At the LAK level, TiLaNO2 (Pmma) shows an average volume per atom of 12.7 Å3/atom.
At the r2SCAN meta-GGA level, LiBa3Sc2InAs2O5 (I-4m2) shows an average volume per atom of 18.4 Å3/atom.
According to HSE06 hybrid DFT, GaAlRe2Si2 (Pmma) has an average volume per atom of 13.4 Å3/atom.
According to DFT-LDA, LiVSe2 (R3m) (+0.75% biaxial strain in the (0001) plane) has an average volume per atom of 16.1 Å3/atom.
According to r2SCAN meta-GGA, Ga2LaSr (P21/m) has an average volume per atom of 29.6 Å3/atom.
According to GGA-PBEsol, AlIn4Sb5 (I-4) has an average volume per atom of 33.4 Å3/atom.
According to r2SCAN meta-GGA, Al10Ba3GeO20 (C2/m) has an average volume per atom of 12.3 Å3/atom.
According to DFT-LDA, CaBa3S4 (P4/mmm) has an average volume per atom of 29.0 Å3/atom.